CB electrons in orthorhombic indium oxyhydroxide (InO(OH)) (No. 31) was studied in r2SCAN with spin–orbit coupling, where its Seebeck coefficient S at T = 300 K and doping concentration 1e+18 cm⁻³ equals -323 μV K⁻¹, its Seebeck coefficient S at T = 300 K and doping concentration 1e+19 cm⁻³ equals -143 μV K⁻¹ and its Seebeck coefficient S at T = 300 K and doping concentration 1e+20 cm⁻³ equals -38 μV K⁻¹. P-type transport in triclinic PtSi3As2 (No. 1) was studied in r2SCAN with spin–orbit coupling (remark: The undoped crystal's own electrons and holes change the coefficient by 10 μV/K or more up to 10¹⁸ per cm³ at 600 K and up to 10¹⁹ at 900 K, and the second set's often at heavier doping and lower temperature too. Those values, of which some even have their sign reversed, hang on the gap, and on giving electrons and holes the same relaxation time. r2SCAN usually makes a gap too narrow. HSE06 gives these bands a gap of 0.76 eV), where its Seebeck coefficient S at T = 300 K and doping concentration 1e+18 cm⁻³ equals 490 μV K⁻¹, its Seebeck coefficient S at T = 300 K and doping concentration 1e+19 cm⁻³ equals 301 μV K⁻¹, its Seebeck coefficient S at T = 300 K and doping concentration 1e+20 cm⁻³ equals 145 μV K⁻¹ and its Seebeck coefficient S at T = 300 K and doping concentration 1e+21 cm⁻³ equals 44 μV K⁻¹. Within HSE06 with spin–orbit coupling, p-type transport in tetragonal CuAgLa2O2S2 (No. 115) is found to have a Seebeck coefficient S at T = 300 K and doping concentration 1e+18 cm⁻³ of 565 μV K⁻¹, a Seebeck coefficient S at T = 300 K and doping concentration 1e+19 cm⁻³ of 369 μV K⁻¹, a Seebeck coefficient S at T = 300 K and doping concentration 1e+20 cm⁻³ of 185 μV K⁻¹ and a Seebeck coefficient S at T = 300 K and doping concentration 1e+21 cm⁻³ of 60 μV K⁻¹. Within HSE06 with spin–orbit coupling, CB electrons in tetragonal Sn2CdMgAs4 (No. 82) is found to have a Seebeck coefficient S at T = 300 K and doping concentration 1e+18 cm⁻³ of -158 μV K⁻¹ and a Seebeck coefficient S at T = 300 K and doping concentration 1e+19 cm⁻³ of -49 μV K⁻¹. Within HSE06 with spin–orbit coupling, CB electrons in tetragonal In2Ba3O5Se (No. 123) is found to have a Seebeck coefficient S at T = 300 K and doping concentration 1e+18 cm⁻³ of -307 μV K⁻¹, a Seebeck coefficient S at T = 300 K and doping concentration 1e+19 cm⁻³ of -131 μV K⁻¹ and a Seebeck coefficient S at T = 300 K and doping concentration 1e+20 cm⁻³ of -35 μV K⁻¹. Within HSE06 with spin–orbit coupling, holes in 1T-PtSe2 (P-3m1) is found to have a Seebeck coefficient S at T = 300 K and doping concentration 1e+18 cm⁻³ of -90 μV K⁻¹, a Seebeck coefficient S at T = 300 K and doping concentration 1e+19 cm⁻³ of -12 μV K⁻¹ and a Seebeck coefficient S at T = 300 K and doping concentration 1e+20 cm⁻³ of 73 μV K⁻¹. Holes in La2MoO6 (I-42m) was studied in HSE06 with spin–orbit coupling, where its Seebeck coefficient S at T = 300 K and doping concentration 1e+18 cm⁻³ equals 755 μV K⁻¹, its Seebeck coefficient S at T = 300 K and doping concentration 1e+19 cm⁻³ equals 557 μV K⁻¹, its Seebeck coefficient S at T = 300 K and doping concentration 1e+20 cm⁻³ equals 358 μV K⁻¹ and its Seebeck coefficient S at T = 300 K and doping concentration 1e+21 cm⁻³ equals 164 μV K⁻¹. Electrons in CaB2S4 (Cccm) was studied in HSE06 with spin–orbit coupling, where its Seebeck coefficient S at T = 300 K and doping concentration 1e+18 cm⁻³ equals -425 μV K⁻¹, its Seebeck coefficient S at T = 300 K and doping concentration 1e+19 cm⁻³ equals -233 μV K⁻¹ and its Seebeck coefficient S at T = 300 K and doping concentration 1e+20 cm⁻³ equals -79 μV K⁻¹. Within r2SCAN with spin–orbit coupling, CB electrons in monoclinic TeSeO4 (No. 9) is found to have a Seebeck coefficient S at T = 300 K and doping concentration 1e+18 cm⁻³ of -598 μV K⁻¹, a Seebeck coefficient S at T = 300 K and doping concentration 1e+19 cm⁻³ of -400 μV K⁻¹, a Seebeck coefficient S at T = 300 K and doping concentration 1e+20 cm⁻³ of -206 μV K⁻¹ and a Seebeck coefficient S at T = 300 K and doping concentration 1e+21 cm⁻³ of -48 μV K⁻¹. Within r2SCAN with spin–orbit coupling, CB electrons in rhombohedral InBi3Te6 (No. 160) (remark: The undoped crystal's own electrons and holes change the coefficient by 10 μV/K or more up to 10¹⁹ per cm³ at 300 K, up to 10¹⁹ at 600 K and up to 10²⁰ at 900 K, and the second set's often at heavier doping and lower temperature too. Those values hang on the gap, and on giving electrons and holes the same relaxation time. r2SCAN usually makes a gap too narrow. HSE06 gives these bands a gap of 0.03 eV) is found to have a Seebeck coefficient S at T = 300 K and doping concentration 1e+18 cm⁻³ of -60 μV K⁻¹, a Seebeck coefficient S at T = 300 K and doping concentration 1e+19 cm⁻³ of -97 μV K⁻¹ and a Seebeck coefficient S at T = 300 K and doping concentration 1e+20 cm⁻³ of -71 μV K⁻¹. Within r2SCAN with spin–orbit coupling, p-type transport in monoclinic ZnH2Se2O8 (No. 14) (remark: The holes are so heavy that they may hop rather than move in bands, which the calculation assumes) is found to have a Seebeck coefficient S at T = 300 K and doping concentration 1e+18 cm⁻³ of 762 μV K⁻¹, a Seebeck coefficient S at T = 300 K and doping concentration 1e+19 cm⁻³ of 564 μV K⁻¹, a Seebeck coefficient S at T = 300 K and doping concentration 1e+20 cm⁻³ of 367 μV K⁻¹ and a Seebeck coefficient S at T = 300 K and doping concentration 1e+21 cm⁻³ of 178 μV K⁻¹. CB electrons in monoclinic NbCa2N3 (No. 15) was studied in r2SCAN with spin–orbit coupling, where its Seebeck coefficient S at T = 300 K and doping concentration 1e+18 cm⁻³ equals -489 μV K⁻¹, its Seebeck coefficient S at T = 300 K and doping concentration 1e+19 cm⁻³ equals -294 μV K⁻¹, its Seebeck coefficient S at T = 300 K and doping concentration 1e+20 cm⁻³ equals -121 μV K⁻¹ and its Seebeck coefficient S at T = 300 K and doping concentration 1e+21 cm⁻³ equals -34 μV K⁻¹.